## V6InSn [Pm-3], double counting: fixed, bands: pbesol, kelvin: 600
PBEsol+DMFT at 600 K with a fixed double counting results
smaller of the magnetic-ion shares of the valence and conduction band edge states in DMFT, taken as 0 when no gap exists or a wide band sets it: 0.00 %
electronic heat capacity coefficient by DMFT: 60.0 mJ/(mol K²)

## BaSr2Al2Sb4 [C2/m]
r²SCAN+rVV10 results
energy above the ground-state hull: 82 meV atom⁻¹
atomisation energy per atom: 3.58 eV atom⁻¹
DOS(EF): 0.05 per eV per atom
band-structure Sommerfeld coefficient γ_band: 1.08 mJ/(mol K²)
density ρ: 4.82 g/cm^3
E_form (SOC): -0.830 eV atom⁻¹

## Ta4VRu3 [P4/mmm]
r2SCAN results
energy above the ground-state hull: 5 meV atom⁻¹
atomisation energy per atom: 7.32 eV atom⁻¹
DOS(EF): 0.50 per eV per atom
band-structure Sommerfeld coefficient γ_band: 9.44 mJ/(mol K²)
density ρ: 14.37 g/cm^3
E_form (SOC): -0.408 eV atom⁻¹

## Cu3In3O8 [P21/c]
r2SCAN results
vibrational contribution to the entropy at 50 K: 18 J/(mol K)
vibrational contribution to the entropy at 100 K: 70 J/(mol K)
vibrational contribution to the entropy at 200 K: 185 J/(mol K)
vibrational contribution to the entropy at 298 K: 283 J/(mol K)
vibrational contribution to the entropy at 600 K: 496 J/(mol K)
vibrational contribution to the entropy at 1000 K: 668 J/(mol K)

## BaMn2O(PO4)2 [C2]
r²SCAN+U results
heat capacity Cv at 50 K: 43 J/(mol K)
heat capacity Cv at 100 K: 104 J/(mol K)
heat capacity Cv at 200 K: 186 J/(mol K)
heat capacity Cv at 298 K: 237 J/(mol K)
heat capacity Cv at 600 K: 307 J/(mol K)
heat capacity Cv at 1000 K: 332 J/(mol K)

## La6RuIr2 [P21/c]
r2SCAN results
energy above the ground-state hull: 40 meV atom⁻¹
atomisation energy per atom: 5.43 eV atom⁻¹
DOS(EF): 0.85 per eV per atom
band-structure Sommerfeld coefficient γ_band: 18.00 mJ/(mol K²)
density ρ: 7.89 g/cm^3
E_form (SOC): -0.505 eV atom⁻¹

## HfNb3O6 [R-3]
r2SCAN results
vibrational contribution to the entropy at 50 K: 8 J/(mol K)
vibrational contribution to the entropy at 100 K: 37 J/(mol K)
vibrational contribution to the entropy at 200 K: 112 J/(mol K)
vibrational contribution to the entropy at 298 K: 180 J/(mol K)
vibrational contribution to the entropy at 600 K: 331 J/(mol K)
vibrational contribution to the entropy at 1000 K: 452 J/(mol K)

## BaCoGe2 [Cmcm]
r2SCAN results
energy above the ground-state hull: 160 meV atom⁻¹
atomisation energy per atom: 3.94 eV atom⁻¹
DOS(EF): 0.40 per eV per atom
band-structure Sommerfeld coefficient γ_band: 3.76 mJ/(mol K²)
density ρ: 6.32 g/cm^3